OFR2 run on AuNiSrZn in R3m finished: electronic DOS in a window of about ±0.2 eV centered on the Fermi energy = 0.440 states/eV per atom, mean carrier speed at the Fermi energy = 5.478 10⁵ m/s
r2SCAN meta-GGA run on Li6MgPb2 in P-3m1 finished: optical dielectric constant (real part, 633 nm) = 9.5, ε2 at 633 nm = 19
r2SCAN meta-GGA run on Al2PdSr in Cmcm finished: elastic tensor component C44 = 27.3 GPa, elastic tensor component C55 = 58.0 GPa, elastic tensor component C66 = 26.8 GPa
r2SCAN meta-GGA run on Al3AuNb2 in P63/mmc finished: B0 = 166 GPa
HSE06 hybrid DFT run on OTi6 in P-31m, under uniaxial strain of +2% in the [0001] direction finished: computed bandgap energy = 0.00 eV
r2SCAN meta-GGA run on Ca2MgNSb in P4/mmm finished: formation energy = -1.11 eV per atom
r2SCAN meta-GGA run on B2CuO4 in I-42d finished: bulk/shear modulus ratio = 1.67, longitudinal sound velocity = 9.23 km/s, transverse elastic wave velocity vt = 5.32 km/s, average speed of sound = 5.91 km/s, Debye temp. = 851 K, glass limit of κ_lat = 2.6 W m-1 K-1
r²SCAN+rVV10 run on Sr3Bi2 in R-3, at 600 K finished: frequency below which phonons contribute 50% of κL = 25 cm^-1, frequency below which phonons contribute 90% of κL = 66 cm^-1
PET-OMat-S (machine-learned potential) run on AlAs3Ga3Sb in Pm finished: wavenumber of the lowest-lying optical phonon at the Brillouin zone centre (negative if imaginary) = 44.76 cm^-1
r2SCAN meta-GGA run on AsAuSr in P63/mmc finished: total solar absorptance of an opaque surface = 60 %, luminous transmittance of a 10 nm thick film = 24 %, width of the hyperbolic region = 0.00 eV, mean imaginary part of the interband dielectric function from 800 to 2500 nm = 8.8
r²SCAN+U run on cubic quadruple perovskite CaMn7O12 finished: optical dielectric constant (real part, 633 nm) = 2.3, ε2 at 633 nm = 2.7
GGA-PBEsol run on Co3Ga in Cmcm, spin-paired calculation finished: electronic DOS in a window of about ±0.2 eV centered on the Fermi energy = 2.146 states/eV per atom, energy relative to the ferromagnetically initialized state = 106.0 meV per Co atom
r2SCAN meta-GGA run on HfRu5Sc4 in P4/mmm finished: shortest Sc–Ru bond length = 2.75 angstrom, shortest Hf–Ru bond length = 2.76 angstrom
r2SCAN meta-GGA run on Sc7PS5 in Cmcm finished: μ_0M_s = 0.036 T, spin polarization at the Fermi level = 2 %
r²SCAN+rVV10 run on Tl2ReI2Br4 in C2/m finished: average on-site plus induced spin moment μs per Re = 3 μB
r2SCAN meta-GGA run on Al5CuLaRh in Imm2 finished: elastic tensor component C44 = 52.3 GPa, elastic tensor component C55 = 58.9 GPa, elastic tensor component C66 = 77.5 GPa
r²SCAN+rVV10 run on P63/mmc WS2 (0001)/Pm-3m RbAu (110) interface finished: interface separation energy = 0.396 J/m^2, shortest interatomic distance across the interface = 3.28 angstrom, interface dipole barrier = 0.816 eV
r2SCAN meta-GGA run on Ca8NiAg2 in C2/m finished: interband contribution to ε2 at 3 eV = 2.6, interband contribution to ε2 at 5 eV = 2.2
r²SCAN+rVV10 run on P-6m2 MoP (10-10)/P41212 Ti5Si4 (001) interface finished: interface separation energy = 3.33 J/m^2, shortest interatomic distance across the interface = 2.13 angstrom, work function of MoP minus that of Ti5Si4 = 1.39 eV
r2SCAN meta-GGA run on Nb6NiRu5 in C2/m finished: occupation n_4d per Nb atom = 4.1, DOS-weighted average of E − EF over occupied Nb 4d states = -2.81 eV, occupation n_3d per Ni atom = 8.8, DOS-weighted average of E − EF over occupied Ni 3d states = -2.16 eV, occupation n_4d per Ru atom = 7.3, DOS-weighted average of E − EF over occupied Ru 4d states = -2.93 eV
r2SCAN meta-GGA run on Hf4S in P2/c finished: σ_abs/V for a small spherical nanoparticle in water at λ = 400–700 nm = 14 μm²/μm³, σ_abs/V for a small spherical nanoparticle in water at λ = 700–1350 nm = 4.1 μm²/μm³
r2SCAN meta-GGA run on CrW2 in Cmcm finished: density of states at the Fermi energy = 0.44 per eV per atom
r²SCAN + SOC run on Ba3Sn2Sr in Ibam (remark: The undoped crystal's own electrons and holes change the coefficient by 10 μV/K or more up to 10¹⁸ per cm³ at 300 K, up to 10¹⁹ at 600 K and up to 10²⁰ at 900 K, and the second set's often at heavier doping and lower temperature too. Those values hang on the gap, and on giving electrons and holes the same relaxation time. r2SCAN usually makes a gap too narrow) finished: S (undoped, τ ∝ 1/DOS, 300 K) = -150 uV/K
r2SCAN meta-GGA run on LaRhCuSn2 in P4/nmm finished: occupation n_3d per Cu atom = 9.7, DOS-weighted average of E − EF over occupied Cu 3d states = -3.51 eV, occupation n_5s per Sn atom = 1.4, DOS-weighted average of E − EF over occupied Sn 5s states = -7.76 eV, occupation n_5p per Sn atom = 2.8, DOS-weighted average of E − EF over occupied Sn 5p states = -3.08 eV